{"formula": "strontium magnesium boride (SrMgB₈)", "sg": "Pmn2₁, #31", "xc": "GGA-PBE", "unit cell volume (Z = 2) [Å³]": 198.7, "volume per atom [Å³]": 9.937}
{"formula": "CsRbOs2O8", "sg": "C2/m", "xc": "r2SCAN+rVV10", "unit cell volume [Å³]": 590.2, "number of formula units Z": 2, "volume per atom [Å³]": 24.59}
{"formula": "TiC₃₀Sb₃Te₆", "sg": "P3, #143", "xc": "r²SCAN", "cell volume V [Å³]": 616.8, "number of formula units Z": 1}
{"formula": "Ag₂RuO₂(AsO₄)", "sg": "C2/m, #12", "xc": "r²SCAN", "unit cell volume (40 atoms) [Å³]": 537.6, "volume per atom [Å³]": 13.44}
{"formula": "Ga₃Ir₄As₃S₆", "sg": "R3, #146", "xc": "r²SCAN", "volume of the unit cell (hexagonal axes) [Å³]": 1746, "number of formula units Z": 6, "volume per atom [Å³]": 18.19}
{"formula": "SrCa3Au", "sg": "P21/m", "xc": "r²SCAN", "conventional cell volume [Å³]": 388.8, "number of formula units Z": 2}
{"formula": "Hf-Fe compound HfFe₂", "sg": "Fd-3m, #227", "xc": "SevenNet-l3i5 (machine-learned potential)", "unit cell volume (24 atoms) [Å³]": 341.2}
{"formula": "calcium cadmium copper oxide (Ca₄CdCu₃O₈)", "sg": "I4/mmm, #139", "xc": "GGA-PBEsol", "volume of the unit cell [Å³]": 386.9, "number of formula units Z": 2}
{"formula": "Na₅Mg₁₀In₄GaTe₂₀", "sg": "Pmn2₁, #31", "xc": "r2SCAN+rVV10", "cell volume V [Å³]": 2814, "number of formula units Z": 2}
{"formula": "tantalum nitride (Ta₂N)", "sg": "P-31m, #162", "xc": "MACE-MPA-0 (machine-learned potential)", "volume of the unit cell (Z = 3) [Å³]": 122.1}
{"formula": "indium gallium antimonide (In₃GaSb₄)", "sg": "P-43m, #215", "xc": "MACE-MPA-0 (machine-learned potential)", "cell volume V [Å³]": 275.4, "number of formula units Z": 1}
{"formula": "CuSbF₆", "sg": "Fm-3m, #225", "xc": "HSE06", "unit cell volume (32 atoms) [Å³]": 563.2}